Computed values

| Crystal | Symmetry | Case | Method | Remark | Result |
|---|---|---|---|---|---|
| V6CrRh | Cmmm | - | DFT (r2SCAN) | - | resistivity times mean free path along worst axis 12.2 ×10⁻¹⁶ Ω m² |
| Fe3Ni7 | C2/m, No. 12 | - | DFT (r2SCAN) | - | nearest neighbours (Fe–Ni) 2.45 Å; nearest neighbours (Ni–Ni) 2.48 Å |
| Yb2O2(CN2) | P-3m1, No. 164 | - | DFT (r2SCAN) | - | mean Bader basin volume (Yb) 12.5 Å³; mean Bader basin volume (C) 7.3 Å³; mean Bader basin volume (O) 13.0 Å³; mean Bader basin volume (N) 17.1 Å³ |
| Pd2Bi3 | R-3c, No. 167 | - | r2SCAN+rVV10 | - | unscreened plasma energy of free electrons 4.49 eV; least unscreened plasma energy over polarisations 4.39 eV; lowest plasmon 13.91 eV; plasmonic quality −ε1/ε2 at 633 nm 0.97; sunlight absorbed by an opaque piece 26 %; daylight through a 10 nm film 23 % |
| Zr2InB | R-3m, No. 166 | - | MACE-MPA-0 (machine-learned potential) | - | volume 20 Å³ per atom |
| Al3As2Sb | Imm2 | +1.5% biaxial strain in the (010) plane | M08-HX | - | calculated band gap 3.7 eV |
| Ca3Y7Ge6 | P312, No. 149 | - | DFT (r2SCAN) | - | volume 26 Å³ per atom |
| non-crystalline lanthanum-aluminum-oxygen (20 at.% La, 20 at.% Al and 60 at.% O) | - | Na_{i} | hybrid DFT (HSE06) | this method failed its lab check; a learned potential made the glass | standard deviation over sites of the transition level above valence band (+1/0) 0.20 eV |